First-principles data

PET-OMAD-S (machine-learned potential) predicts that Pt2ZnCu5 (I4/mmm) has a C44 of 85.64 GPa, a Poisson's ratio (Hill) of 0.350, a polycrystalline longitudinal elastic wave velocity vl of 4.530 km s⁻¹, an isotropic aggregate VS of 2.176 km s⁻¹ and a Debye temperature from elastic constants of 314.0 K.
r²SCAN predicts that MgMnSn2O6 (R3) has a volume of 11.6 Å³/atom.
r²SCAN+rVV10 predicts that Sr3InP3 (Cmce) has an average Bader volume per Sr atom of 20.7 Å^3, an average Bader volume per In atom of 19.1 Å^3 and an average Bader volume per P atom of 39.0 Å^3.
r²SCAN predicts that VFe2Pd6 (C2/m) has a net magnetization of 0.48 T and a spin polarization at the Fermi level of -63 %.
r²SCAN predicts that SrZn2GaSi (I4mm) has a n(Si 3p) per atom summed over filled states of 3.8 and an occupied Si 3p band center relative to the Fermi level of -2.94 eV.
HSE06 + spin-orbit coupling predicts that electrons in ZrW2O8 (P213) has a Seebeck coefficient at 600 K and a carrier concentration of 1e+18 cm⁻³ of -759 μV K⁻¹, a Seebeck coefficient at 600 K and a carrier concentration of 1e+19 cm⁻³ of -560 μV K⁻¹, a Seebeck coefficient at 600 K and a carrier concentration of 1e+20 cm⁻³ of -361 μV K⁻¹ and a Seebeck coefficient at 600 K and a carrier concentration of 1e+21 cm⁻³ of -155 μV K⁻¹.
HSE predicts that paraelectric BaAl2O4 has a computed minimum direct band gap of 5.765 eV. Experiment gives BaAl2O4 (P63) a band gap of 5.8 eV (approximate).
r²SCAN+rVV10 gives Ge2H2Cl4 (P21/c) an E_form of -0.70 eV per atom.
r²SCAN predicts that TlCuGaF6 (C2) has an energy above the convex hull of 31 meV atom⁻¹, a cohesive energy of 3.90 eV per atom, a density of 5.17 g cm⁻³ and a formation energy per atom including spin-orbit coupling of -2.314 eV per atom.
r²SCAN predicts that BaCoGa2 (Cmcm) has a mean-field transition temperature TMF of 391 K and a spin-wave bandwidth of 165 meV.
r²SCAN+rVV10 predicts that P4/nmm CaHI (001) covered by Pm-3m YPd3 (100) (remark: this method failed a lab check: work of separation) has a work of separation of 0.72 J/m2.
r²SCAN predicts that the (130) facet of La2Pt3Al4Si2 (Cmmm) (La-terminated, with Al beneath) has a scalar surface stress ½ Tr f (positive if tensile) of 0.5 N/m.
r²SCAN predicts that Cu2AgAu4 (Pbam) has a closest Cu–Au contact distance of 2.63 Å and a closest Cu–Ag contact distance of 2.73 Å.
r²SCAN + spin-orbit coupling predicts that hole-type charge carriers in Sr3P4O13 (P-1) (remark: The holes are so heavy that they may hop rather than move in bands, which the calculation assumes) has a Seebeck coefficient at 300 K and a carrier concentration of 1e+18 cm⁻³ of 716 μV K⁻¹, a Seebeck coefficient at 300 K and a carrier concentration of 1e+19 cm⁻³ of 517 μV K⁻¹ and a Seebeck coefficient at 300 K and a carrier concentration of 1e+20 cm⁻³ of 317 μV K⁻¹.
HSE predicts that TlSb(CO3)2 (C2/c) has a computed Eg of 4.42 eV.
r²SCAN predicts that La4MgFe (F-43m) has an incompressibility of 29 GPa.